First-principles data

Crystal  Space group  Case  Method  Phonon thermal conductivity [W/mK]  κ$_L$ (isotopically pure) [W/mK]  κ$_{ph}$ with boundary scattering for 100 nm grains [W/mK]  Thermal diffusivity due to phonons [mm²/s]  Isochoric volumetric heat capacity [MJ/(m³ K)]  Heat-capacity-weighted relative anharmonic linewidth (% of phonon frequency)
Ba$_3$Al$_2$S$_6$  C2/c  300 K  r2SCAN+rVV10  1.1  1.1  0.82  0.76  1.40  2.8